{"compound": "Cs2Ba(O2)2", "space_group": "I-42d", "method": "r2SCAN", "compression modulus [GPa]": 30}
{"compound": "ordered Hg0.5Zn0.5Ga2O4", "space_group": "F-43m, #216", "system": "temperature: 300, bands: hse06, carriers: electrons, doping: 19", "method": "r2SCAN's bands fitted to HSE06's (with spin-orbit coupling)", "HSE06+SOC band gap of the bands used [eV]": 2.84}
{"compound": "PtAgSe4", "space_group": "Imma, #74", "method": "r2SCAN+rVV10", "interband imaginary permittivity ε″ at 3 eV": 12, "interband imaginary permittivity ε″ at 5 eV": 5.3}
{"compound": "Li2O", "space_group": "Fm-3m", "system": "(110) surface, 11.3 Å film", "method": "PBEsol+D3(BJ)", "conduction band minimum below the vacuum level [eV]": 1.37}
{"compound": "monolayer MoSi2N4 on AuIn2(111)", "method": "r2SCAN+rVV10", "unrelaxed work of separation W_sep [J m-2]": 0.294, "height of the monolayer above the substrate surface [Å]": 3.31, "WF of the contact [eV]": 4.115, "vacuum level with the sheet relative to that without it [eV]": -0.379}
{"compound": "PdMnAgO4", "space_group": "Imma, #74", "method": "r2SCAN+U", "average Bader volume of Ag [Å³]": 18.7, "average Bader volume of Mn [Å³]": 8.5, "average Bader volume of Pd [Å³]": 11.6, "average Bader volume of O [Å³]": 11.5}
{"compound": "AlAg3", "space_group": "R3, #146", "method": "r2SCAN", "enthalpy of formation [eV per atom]": -0.06}
{"compound": "A-type lanthanum oxide", "system": "Hf replacing La complexed with a native O interstitial", "method": "HSE06", "metastable trap level Et − Ev (+/0) [eV]": 2.42, "metastable trap depth Ec − Et (+/0) [eV]": 2.89, "metastable trap level Et − Ev (0/−) [eV]": 1.40, "metastable trap depth Ec − Et (0/−) [eV]": 3.90, "metastable trap level Et − Ev (−/2−) [eV]": 5.18, "metastable trap depth Ec − Et (−/2−) [eV]": 0.13}
{"compound": "Ni2Si", "space_group": "Pmmn", "lab value": "Ni2Si (orthorhombic, Pnma): formation enthalpy = -34.1 kcal/mol (298 K)", "method": "TM", "remark": "doubtful: it includes the strain energy of another functional's geometry", "enthalpy of formation [eV per atom]": -0.60}
{"compound": "PdAu6Al", "space_group": "Amm2", "method": "r2SCAN", "N(EF) [per eV per atom]": 0.29}
{"compound": "LiNbO3-type ScFeO3", "space_group": "R3c, #161", "system": "calculated at 600 K", "method": "r2SCAN+U", "force from third-order IFCs as % of that from second-order IFCs at classical thermal displacements": 21, "4ph percentage of the scattering rate of heat-carrying modes": 9, "percentage of lattice thermal conductivity from wave-like tunnelling": 14}
{"compound": "Cs5As2At", "space_group": "I4/mcm, #140", "method": "r2SCAN+rVV10", "energy above hull (E_hull) [meV per atom]": 6, "mass density [g/cm^3]": 4.53, "ΔHf (incl. SOC) [eV per atom]": -0.772}
{"compound": "CuFe2Ca2", "space_group": "Immm, #71", "method": "PBEsol+DMFT", "remark": "not the ground state", "calculated energy band gap [eV]": 0.00}
{"compound": "ZnMnGe", "space_group": "I4/mmm, #139", "method": "r2SCAN", "magnetic moment [μB/atom]": 0.00}
{"compound": "SnUO4", "space_group": "I41/amd, #141", "method": "SevenNet-l3i5 (machine-learned potential)", "mean atomic volume [A^3/atom]": 15.4}
{"compound": "C15 Pt2La", "lab value": "a = 7.776 Å (C15)", "method": "r2SCAN", "lattice constant a [Å]": 7.837}
{"compound": "Nb3FeBi6O18", "space_group": "P1, #1", "method": "r2SCAN+U", "spacing between the uppermost valence band and the next one of like spin [eV]": 0.04}
{"compound": "AlNi4Zr2Sb", "space_group": "P-3m1, #164", "method": "r2SCAN", "compression modulus [GPa]": 160}
{"compound": "ZrScYB6", "space_group": "P6mm, #183", "method": "r2SCAN", "enthalpy of formation [eV per atom]": -0.86}
{"compound": "YBaCuFeO5", "space_group": "P4mm", "lab value": "a = 3.893 Å (oxygen-deficient perovskite, tetragonal, neutron powder diffraction)", "method": "r2SCAN", "remark": "not the ground state", "lattice constant a [Å]": 3.866, "unit-cell parameter c [Å]": 7.749, "mass density [g/cm^3]": 6.104, "average distance from each atom to its closest neighbor [Å]": 2.069, "shortest bond length from O to its first coordination sphere [Å]": 1.833, "longest O bond length in the first coordination shell [Å]": 1.996}
{"compound": "CaAuF5", "space_group": "P-1", "system": "+1% biaxial strain in the (001) plane, other dimensions held", "method": "r2SCAN", "wavenumber of the lowest-lying optical phonon at the Brillouin zone centre (negative if imaginary) [cm-1]": 73.81, "orientationally averaged electronic relative permittivity εr,∞": 2.245, "orientationally averaged refractive index in the long-wavelength limit": 1.498}
{"compound": "Al2Ni3Ti", "space_group": "P-3m1, #164", "method": "r2SCAN+rVV10", "compression modulus [GPa]": 183}
{"compound": "cuspidine (Ca4Si2O7F2)", "system": "F on the O site, 4e site at (0.3, 0.54, 0.84), most favorable growth conditions for the defect", "method": "r2SCAN with HSE06 band edges", "energy of formation for net charge +1 with the electron chemical potential at the VBM [eV]": -3.12, "energy of formation for net charge 0 with the electron chemical potential at the VBM [eV]": 2.51, "energy of formation for net charge -1 with the electron chemical potential at the VBM [eV]": 6.92}
{"compound": "MgBeSn2As4", "space_group": "I-4", "system": "at 300 K", "method": "r2SCAN+rVV10", "median free path of the heat carriers [nm]": 220, "median group speed of heat-conducting phonon modes [km/s]": 2.2, "median relaxation time of heat-carrying phonons [ps]": 80}
{"compound": "AlZr2C MAX phase", "system": "element: Al", "method": "r2SCAN, harmonic", "min. optical phonon freq. at Γ (DFT-r2SCAN, neg. if imag.) [cm-1]": 69, "maximum Γ-point phonon frequency ω_max (r²SCAN, no non-analytic term correction) [cm-1]": 566, "r2SCAN minimum phonon frequency ω_min over cell-doubling modes (< 0 if imaginary) [cm-1]": 46, "phonon ω_min (r2SCAN, negative if imaginary, else 0) [cm-1]": 0, "upper limit of the r2SCAN phonon spectrum [cm-1]": 596, "mean vibrational frequency from the r²SCAN functional [cm-1]": 282}
{"compound": "ordered Hf0.5Zr0.5Al2", "space_group": "F-43m, #216", "method": "r2SCAN", "modulus of rigidity (G) [GPa]": 106, "Young's modulus [GPa]": 247, "Poisson's ratio": 0.17, "mass density [g/cm^3]": 6.03, "bulk modulus of elasticity [GPa]": 125, "elastic anisotropy (universal index)": 0.02}
{"compound": "PuLuRa2O6", "space_group": "Fm-3m, #225", "method": "r2SCAN", "conduction-band effective mass [mₑ]": 25.00}
{"compound": "BiAgPdBaSb", "space_group": "Pma2, #28", "system": "(2,2) superlattice", "method": "PET-MAD-S 1.6 (machine-learned potential)", "Hill-averaged shear modulus GH [GPa]": 22.51, "VRH Young's modulus [GPa]": 60.07, "Hill-averaged Poisson ratio": 0.334, "polycrystalline longitudinal sound velocity [km/s]": 3.264, "polycrystalline transverse sound velocity [km/s]": 1.629, "θD from the mean sound velocity [K]": 182.0}
{"compound": "SiSeS", "space_group": "Cmmm", "method": "r2SCAN+rVV10", "C11 [GPa]": 18.7, "C12 [GPa]": 12.4, "C13 [GPa]": 5.3, "C22 [GPa]": 15.8, "C23 [GPa]": 3.0, "C33 [GPa]": 144}
{"compound": "C14H18Cl4MoN2", "space_group": "C2/m, #12", "method": "HSE06", "calculated energy band gap [eV]": 1.74}
{"compound": "GaAgLa4O", "space_group": "Cmcm, #63", "method": "r2SCAN", "distance between the nearest lanthanum and oxygen atoms [Å]": 2.51, "distance between the nearest lanthanum and silver atoms [Å]": 2.88, "distance between the nearest lanthanum and gallium atoms [Å]": 2.98}
{"compound": "Cr2MnSe4", "space_group": "P-1, #2", "method": "PBEsol", "mean atomic volume [A^3/atom]": 18.5}